Computed values

formula & space group & method & Drude plasma energy ħΩ_p [eV] & root-mean-square Fermi velocity [×10⁵ m/s] & electrical resistivity times electron MFP [×10⁻¹⁶ Ω m²] & plasma frequency along the direction where it is lowest [eV] & ħω_p (max) [eV] & resistivity × MFP along the best axis [×10⁻¹⁶ Ω m²] \\
\hline
YRhCuSi$_{2}$ & #119 & DFT (r2SCAN) & 4.98 & 5.01 & 11.1 & 4.31 & 6.10 & 7.82 \\
FeRh$_{2}$ & #8 & DFT (r2SCAN) & 4.25 & 3.44 & 10.3 & 2.22 & 5.82 & 5.70 \\
Ba$_{2}$Sn$_{7}$ & #166 & DFT (r2SCAN) & 3.42 & 5.23 & 24.6 & 3.02 & 4.11 & 18.9 \\
YScRu & #189 & DFT (r2SCAN) & 1.29 & 2.67 & 82.9 & 1.14 & 1.36 & 76.9 \\
Hf$_{2}$TiNiPd$_{3}$As$_{4}$ & #6 & DFT (r2SCAN) & 1.02 & 2.30 & 123 & 0.73 & 1.18 & 94.0 \\
Mg2Pd3Pt3 & Pmmm & DFT (r2SCAN) & 5.73 & 4.20 & 7.29 & 5.38 & 6.04 & 6.78 \\
La$_{4}$NS$_{3}$ & #65 & DFT (r2SCAN) & 3.18 & 4.58 & 24.0 & 3.08 & 3.33 & 21.0 \\
Mo$_{2}$Si & #140 & DFT (r2SCAN) & 4.65 & 4.13 & 10.3 & 3.90 & 5.86 & 6.63 \\
La$_{2}$Rh$_{3}$CuAs$_{4}$ & #115 & DFT (r2SCAN) & 3.78 & 4.92 & 17.9 & 2.07 & 4.39 & 13.4 \\
Au$_{2}$ZrSn & #139 & DFT (r2SCAN) & 5.70 & 7.72 & 12.4 & 5.32 & 6.39 & 10.4 \\
Ti$_{3}$ON & #161 & DFT (r2SCAN) & 3.03 & 2.60 & 14.9 & 2.94 & 3.20 & 13.3 \\
ScPd$_{9}$Cu$_{2}$ & #123 & DFT (r2SCAN) & 4.33 & 3.46 & 11.5 & 3.86 & 4.54 & 10.5 \\
Y$_{2}$IrSi$_{2}$ & #127 & DFT (r2SCAN) & 3.22 & 3.93 & 19.4 & 3.15 & 3.25 & 19.4 \\
ordered MnSe$_{1.5}$S$_{0.5}$ & #6 & r2SCAN+rVV10 & 2.04 & 3.67 & 46.3 & 2.00 & 2.09 & 42.2 \\
Li2NiAl8 & P4/mmm & DFT (r2SCAN) & 5.99 & 8.72 & 12.8 & 5.19 & 6.35 & 11.7 \\
MgZrCo & #63 & DFT (r2SCAN) & 3.81 & 4.05 & 14.9 & 2.02 & 4.49 & 10.7 \\